Computed values

Task: estimate the an independent-particle absorption spectrum (r²SCAN, shifted to G0W0's gap) result for Ra₂TiSnO₆ (Fm3̄m, No. 225).
Answer: optical anisotropy Δn (230 nm) 0.000, refractive index at 230 nm 2.81 and calculated absorption onset relative to the band gap 0.27 eV